r2SCAN+SOC gives electrons in BaCaMgSbP (Cmc21) (remark: The undoped crystal's own electrons and holes change the coefficient by 10 μV/K or more up to 10¹⁸ per cm³ at 900 K, and the second set's often at heavier doping and lower temperature too. Those values hang on the gap, and on giving electrons and holes the same relaxation time. r2SCAN usually makes a gap too narrow. HSE06 gives these bands a gap of 1.19 eV) a maximum S²σ/τ at 300 K of 4.0 ×10¹⁰ W/(m K² s), a maximum S²σ/τ at 600 K of 10 ×10¹⁰ W/(m K² s) and a maximum S²σ/τ at 900 K of 17 ×10¹⁰ W/(m K² s).

HSE06+SOC gives p-type conduction in Cu2InAlSeS3 (P1, triclinic) a (PF/τ)_max (300 K, abs(S) ≥ 100 μV/K) of 18 ×10¹⁰ W/(m K² s).

r2SCAN+SOC predicts that holes in Sr3Bi2 (R-3) (remark: The undoped crystal's own electrons and holes change the coefficient by 10 μV/K or more up to 10¹⁸ per cm³ at 300 K, up to 10¹⁹ at 600 K and up to 10¹⁹ at 900 K, and the second set's often at heavier doping and lower temperature too. Those values hang on the gap, and on giving electrons and holes the same relaxation time. r2SCAN usually makes a gap too narrow. HSE06 gives these bands a gap of 0.25 eV) has a maximum S²σ/τ at 300 K of 3.9 ×10¹⁰ W/(m K² s), a maximum S²σ/τ at 600 K of 7.4 ×10¹⁰ W/(m K² s) and a maximum S²σ/τ at 900 K of 10 ×10¹⁰ W/(m K² s).

HSE06+SOC predicts that free carriers (electrons) in Li2ZnCl4 (lithium zinc chloride) (Fd-3m, cubic) has a maximum S²σ/τ at 300 K of 3.5 ×10¹⁰ W/(m K² s), a maximum S²σ/τ at 600 K of 12 ×10¹⁰ W/(m K² s) and a maximum S²σ/τ at 900 K of 23 ×10¹⁰ W/(m K² s).

r2SCAN+SOC gives p-type conduction in Ca2GeSe3 (Immm, orthorhombic) a maximum S²σ/τ at 300 K of 55 ×10¹⁰ W/(m K² s), a maximum S²σ/τ at 600 K of 85 ×10¹⁰ W/(m K² s) and a maximum S²σ/τ at 900 K of 96 ×10¹⁰ W/(m K² s).

HSE06+SOC predicts that p-type conduction in AlGeTe (R-3m, rhombohedral) has a maximum S²σ/τ at 300 K of 3.6 ×10¹⁰ W/(m K² s), a maximum S²σ/τ at 600 K of 9.6 ×10¹⁰ W/(m K² s) and a maximum S²σ/τ at 900 K of 17 ×10¹⁰ W/(m K² s).

HSE06+SOC gives holes in cubic SrZrO3 (Pm-3m) a maximum S²σ/τ at 300 K of 33 ×10¹⁰ W/(m K² s), a maximum S²σ/τ at 600 K of 66 ×10¹⁰ W/(m K² s) and a maximum S²σ/τ at 900 K of 92 ×10¹⁰ W/(m K² s).

HSE06+SOC gives p-type conduction in MgBeTe2 (Pmn2_1, orthorhombic) a maximum S²σ/τ at 300 K of 4.9 ×10¹⁰ W/(m K² s), a maximum S²σ/τ at 600 K of 15 ×10¹⁰ W/(m K² s) and a maximum S²σ/τ at 900 K of 27 ×10¹⁰ W/(m K² s).

HSE06+SOC predicts that p-type conduction in HfVO4F (C2/m, monoclinic) (remark: The holes are so heavy that they may hop rather than move in bands, which the calculation assumes) has a maximum S²σ/τ at 300 K of 12 ×10¹⁰ W/(m K² s), a maximum S²σ/τ at 600 K of 11 ×10¹⁰ W/(m K² s) and a maximum S²σ/τ at 900 K of 9.6 ×10¹⁰ W/(m K² s).